Crystal  Space group  Case  Theory  Remark  Result
Li3Np2Se6Y  C2/m, monoclinic  -  r2SCAN  -  per-atom electron population of the occupied Y(4d) states 1.8; per-atom electron population of the occupied Np(6d) states 2.0; per-atom electron population of the occupied Np(5f) states 4.2; centre of gravity of the occupied Np 5f states with respect to the top of the valence band -0.81 eV; per-atom electron population of the occupied Se(4p) states 4.8; centre of gravity of the occupied Se 4p states with respect to the top of the valence band -3.07 eV
Cl6MgPu2  C2/m, monoclinic  -  HSE06  -  theoretical energy band gap 1.22 eV
RhRuSn4  I4/mcm, tetragonal  -  r2SCAN  -  average Bader charge of Ru -0.71 e; average Bader charge of Rh -0.71 e; average Bader charge of Sn 0.36 e
CaCu3Pd2  P6/mmm, hexagonal  -  r2SCAN  -  imaginary part of the dielectric constant due to interband transitions at 0.5 eV 43; imaginary part of the dielectric constant due to interband transitions at 0.75 eV 35; imaginary part of the dielectric constant due to interband transitions at 1 eV 30; imaginary part of the dielectric constant due to interband transitions at 1.25 eV 25; imaginary part of the dielectric constant due to interband transitions at 1.5 eV 18; imaginary part of the dielectric constant due to interband transitions at 2 eV 12
ZrWCoSi2  I-4m2  +3% biaxial strain in the (001) plane  PBEsol  -  relative change in the (001) interplanar spacing -3.295 %
BaLa2Se4  Cmcm  at 600 K  r2SCAN+rVV10  -  phonon frequency below which 50% of the heat is carried 52 cm-1; phonon frequency below which 90% of the heat is carried 150 cm-1
ScVO4 (scandium orthovanadate)  P2/c, monoclinic  at 300 K  r2SCAN  -  a-axis lattice thermal conductivity 3.5 W m⁻¹ K⁻¹; LTC along the b-axis 2.0 W m⁻¹ K⁻¹; κ_lat (c axis) 4.0 W m⁻¹ K⁻¹
AlLaMgNi  Cmc21, orthorhombic  (110) surface plane, 4.0 Å film  PBEsol+DMFT  -  maximum long-time d-shell magnetic moment in the paramagnetic phase 0.036 μB; largest instantaneous d-electron local moment 0.939 μB; quasiparticle mass renormalization 1.040
NiPdO2  R-3m  double counting: following, bands: r2scan, kelvin: 600  r2SCAN+DMFT at 600 K, paramagnetic, with an assumed rate for phonons  with mostly assumed scattering  dc resistivity ρ at T = 600 K (DMFT) 51 uOhm cm; thermoelectric power calculated within DMFT at 600 K 1 μV/K
Ru6Sn23Y7  P-3m1, trigonal  -  r2SCAN  -  Y 4d contribution to N(EF) in states per eV per Y atom 0.39; Ru 4d contribution to N(EF) in states per eV per Ru atom 0.45; Sn 5s contribution to N(EF) in states per eV per Sn atom 0.034; Sn 5p contribution to N(EF) in states per eV per Sn atom 0.31
BiLaO2Sc  Cmcm, orthorhombic  -  r2SCAN  -  ħω_p (intraband, unscreened) 4.49 eV; lowest principal unscreened plasma frequency 0.27 eV; lowest plasmon frequency 1.95 eV; width of the transparent region above the plasmon frequency 0.00 eV; solar absorptivity of the opaque material 53 %; T_lum (film thickness 10 nm) 75 %
Ba3ZnO4  R-3c  -  r2SCAN+SOC  -  spin splitting ΔEVB 0.00 meV; spin-splitting parameter α of the valence band 0.00 eV Å; spin-orbit-induced spin splitting in the conduction band 0.00 meV; SOC-induced spin-splitting parameter α (conduction band) 0.00 eV Å
In3Pd2Rh  P4/mmm, tetragonal  -  r2SCAN  -  rhodium site moment 0.13 μB
F2In  C2/c, monoclinic  at 300 K  r2SCAN  -  third- to second-order force ratio F3/F2 in percent at classical thermal displacements 24; percent of heat-carrying phonon scattering due to four-phonon processes 25; coherences' conductivity κC as a percentage of total lattice thermal conductivity 32
ordered Hf0.5Zr0.5V5  C2/m, monoclinic  +0.8% biaxial strain in the (001) plane  PBEsol  -  lowest zone-center optical phonon frequency (negative if imaginary) -89.25 cm-1
2L-Bi2TeSe2  -  -  r2SCAN+rVV10  -  interfacial normal stiffness 37.9 GPa/nm; in-plane interlayer spring constant per unit area (k∥) 19.0 GPa/nm; interlayer distance between facing atomic planes 2.72 Å